When the neutral oxygen vacancy in lithium niobate-type ZnGeO₃ (O-rich) is calculated with r²SCAN, the formation energy before geometry optimization is 5.08 eV and the change in total magnetic moment is 0.0 μB.
We ran DD-RSH-CAM on antisite indium on the magnesium sublattice in Mg₂In₂Se₅ [P3̄m1] and found that its trap level Et − Ev (1+/0) is 1.86 eV and its trap depth Ec − Et (1+/0) is 0.01 eV.